Simulation summary

Sn₄Cu₂Pt (space group R-3m, rhombohedral) by r²SCAN => interband ε2 (0.5 eV) 56, interband ε2 (0.75 eV) 36, interband ε2 (1 eV) 33, interband ε2 (1.25 eV) 33, interband ε2 (1.5 eV) 28, interband ε2 (2 eV) 24
Ga₃Mg₅ (space group Cmmm, orthorhombic) by r²SCAN => width of hyperbolic range 0.00 eV, mean interband ε2 from 800 to 2500 nm 65
MnNaRb₃Cl₆ (space group R-3m, rhombohedral) by r2SCAN+U+rVV10 => quadrupole coupling size (Na) 0.897 MHz, highest NQR line (Na) 0.448 MHz, field gradient Vzz (Mn) -0.53 ×10²¹ V/m², field gradient's asymmetry (Mn) 0.00, quadrupole coupling size (Mn) 4.26 MHz, highest NQR line (Mn) 1.28 MHz
FeIr3 (space group Pm-3m), Ni substituting for Fe, 1 in 8 by PBEsol (remark: doubtful) => density of states within about 0.4 eV of the Fermi level 1.165 states/eV per atom, spin polarisation near the Fermi level 10.58 %, net spin moment of the cell 6.494 μB, largest spin moment on one atom 2.428 μB
MnPaH₆ (space group R-3m, rhombohedral) by r²SCAN => distance to the next valence band 0.32 eV
MgIn2S4 (space group Fd-3m), Sn on In's site by r2SCAN with HSE06 band edges => unpaired electrons (charge +1) 0.00, unpaired electrons (charge 0) 1, unpaired electrons (charge -1) 0.00
Zn₂CuMg₃Y₃ (space group P-62m, hexagonal) by r²SCAN => absorption of a small sphere in water (400 to 700 nm) 24 μm²/μm³, absorption of a small sphere in water (700 to 1350 nm) 5.4 μm²/μm³
Pt₄PdCo₃ (space group Cmmm, orthorhombic) by r²SCAN => volume 13.9 Å³ per atom
Pt₂Ge (space group Pnma, orthorhombic) by r²SCAN => unscreened plasma energy of free electrons 4.57 eV, least unscreened plasma energy over polarisations 4.30 eV, lowest plasmon 15.81 eV, sunlight absorbed by an opaque piece 44 %, daylight through a 10 nm film 19 %, width of hyperbolic range 0.00 eV
K (110) bonded to fluorite-type CoSi₂ (110) by r2SCAN+rVV10 => work of separation 1.23 J/m², work of adhesion (at most twice the metal's surface energy) 0.26 J/m², contact angle 0 degrees, spacing 2.63 Å
GaLaO₃ (space group I4/mcm, tetragonal), n-type carriers by r2SCAN + spin-orbit coupling => Seebeck coefficient at 300 K (doping 1e+18 per cm³) -440 μV/K, Seebeck coefficient at 300 K (doping 1e+19 per cm³) -247 μV/K, Seebeck coefficient at 300 K (doping 1e+20 per cm³) -88 μV/K, Seebeck coefficient at 300 K (doping 1e+21 per cm³) -28 μV/K
Bi₄Sn₂₄Pb₂Cu₂₇ (space group C2/m, monoclinic) by r²SCAN => formation energy 0.04 eV per atom
Cu₅Fe₃ (space group P2₁/m, monoclinic) by r²SCAN => formation energy 0.02 eV per atom
GaPtTa (space group P6₃/mmc, hexagonal) by r²SCAN => states at Fermi level with spin-orbit coupling 0.63 per eV per atom
Sc2RhSn (space group P4/mmm) by r²SCAN => bulk modulus 98 GPa
MgSrLi₂Cl₆ (space group R3, rhombohedral) by r2SCAN shifted to the HSE06 gap => refractive index at 589 nm (across c) 1.71, refractive index at 589 nm (along c) 1.70